Simulation summary

formula & space group & method & result \\
\hline
Nb5Te4 & I4/m, No. 87 & r²SCAN & net magnetic moment μ 0.0 μB per atom \\
Al4HfC4 & P-3m1, No. 164 & r²SCAN & vibrational free energy F_vib at T = 50 K 83 meV/atom; vibrational free energy F_vib at T = 100 K 82 meV/atom; vibrational free energy F_vib at T = 200 K 77 meV/atom; vibrational free energy F_vib at T = 298 K 65 meV/atom; vibrational free energy F_vib at T = 600 K -3 meV/atom; vibrational free energy F_vib at T = 1000 K -147 meV/atom \\
La2InO2 & I4/mmm & r²SCAN & net magnetic moment μ 0.0 μB per atom \\
BaP2O6 & C2/c, No. 15 & r²SCAN & theoretical band-gap energy 6.0 eV \\
La2Ir3RhGe4 & P-4m2 & r²SCAN & theoretical band-gap energy 0.0 eV \\
InAgSc4 & C2/m, No. 12 & r²SCAN & E_form -0.3 eV/atom \\
BaIrSnGe2 & I4mm & r²SCAN & bare conduction-electron plasma energy E_p 3.94 eV; lowest principal unscreened plasma frequency 3.73 eV; lowest-energy plasmon 12.99 eV; Q_LSP (−ε′/ε″) at 633 nm 0.26; solar absorptance of an opaque sample 42 %; visible light transmittance of a 10 nm film 36 % \\
ZnCa2N2 & C2/m, No. 12 & r²SCAN & CBM effective mass 0.31 m_0 \\
thortveitite-type In2Si2O7 & - & evGW0@r2SCAN & theoretical largest energy gap near the Fermi level 5.453 eV; theoretical HOMO-LUMO gap 5.453 eV \\
VTe2 & Pa-3, No. 205 & AM05+SOC & net magnetic moment μ 1.0 μB per atom \\
Zn2AuAgBa & Imm2, No. 44 & r²SCAN & density of states at the Fermi level with spin-orbit coupling 0.45 per eV per atom \\
PuP2S6 & P42/m & HSE06 & theoretical band-gap energy 1.3 eV \\